{"compound": "calcium lead selenide Ca2PbSe3", "space_group": "Immm, No. 71", "method": "r2SCAN+rVV10", "electrons per atom (filled shells, Pb 6s)": 1.9, "band centre from the valence band top (filled shells, Pb 6s) [eV]": -6.89, "electrons per atom (filled shells, Pb 6p)": 1.6, "electrons per atom (filled shells, Se 4p)": 5.1, "band centre from the valence band top (filled shells, Se 4p) [eV]": -1.97}